Computed values

Formula & Space group & Method & Modulus of rigidity [GPa] & Tensile modulus [GPa] & Transverse contraction ratio & Calculated density [g cm⁻³] & Bulk modulus of elasticity [GPa] & A^U \\
\hline
Ag$_{2}$InSe$_{3}$ & Cc & r2SCAN+rVV10 & 7.8 & 22.4 & 0.43 & 5.86 & 55.6 & 3.0 \\
ZnCr4Se8 & F-43m & DFT (r2SCAN) & 28.5 & 73.4 & 0.29 & 5.45 & 57.2 & 0.18 \\